First-principles data

trigonal Y3AgGa2 (space group P-3m1, no. 164); DFT (r2SCAN); imaginary part of the dielectric constant due to interband transitions at 3 eV 13; imaginary part of the dielectric constant due to interband transitions at 5 eV 5.9
monoclinic Ca5P8 (space group C2/m, no. 12), H_i; hybrid DFT (HSE06); (+1/−1) transition level above the valence band 1.48 eV; (+1/−1) transition level below the conduction band 0.40 eV
AgZn2InS4 (space group I-42m); r2SCAN+rVV10; magnetization M 0.00 Bohr magnetons per atom
cubic GaMo4Te4Se4 (space group F-43m, no. 216); DFT (r2SCAN); energy above hull (E_hull) 0.0 meV per atom; cohesive energy 3.97 eV/atom; ρ_calc 6.86 g cm⁻³; DFT+SOC formation energy -0.539 eV/atom
Mo2Co3Rh3 (space group Amm2); DFT (r2SCAN); formation energy from the elements -0.06 eV/atom
PbFCl-type BaFI; PBEsol+D3 (remark: without LO-TO splitting); highest phonon wavenumber at q = 0 (without LO–TO splitting) 253 cm^-1
monoclinic PbAcO2I (space group P21/m, no. 11); r2SCAN+rVV10; electric field gradient Vzz at Pb -20.0 ×10²¹ V/m²; η of the EFG at Pb 0.16; electric field gradient Vzz at Ac 17.1 ×10²¹ V/m²; η of the EFG at Ac 0.27; electric field gradient Vzz at I -5.52 ×10²¹ V/m²; η of the EFG at I 0.99
LaBi2O4F (space group P4/mmm); DFT (r2SCAN); n(Bi 6p) per atom summed over filled states 1.4; VBM-referenced center of mass of the occupied Bi 6p partial DOS -3.08 eV; n(O 2p) per atom summed over filled states 4.9; VBM-referenced center of mass of the occupied O 2p partial DOS -1.88 eV; n(F 2p) per atom summed over filled states 5.7; VBM-referenced center of mass of the occupied F 2p partial DOS -1.34 eV
tetragonal LiAl3P2S2 (space group P-4m2, no. 115); a fit to the RPA's screening (on r2SCAN's bands); range-separation parameter of the model dielectric function 1.21 Å⁻¹
rhombohedral Bi2TeS2 (space group R-3m, no. 166); r2SCAN+rVV10 and r2SCAN; αe 0.585; polaronic binding energy of a conduction electron 13 meV; polaron effective mass m*p (electron) 0.21 mₑ; Fröhlich electron-phonon coupling parameter for holes 1.35; hole polaron stabilization energy 30 meV; m* (hole polaron) 1.3 mₑ
YMgSi (space group P-62m); DFT (r2SCAN); distance between the nearest magnesium and silicon atoms 2.79 angstrom; distance between the nearest yttrium and silicon atoms 2.95 angstrom
FrRb2VTe4 (space group I-42m); SOGGA11; hole effective mass mh* harmonically averaged over directions 1.921 mₑ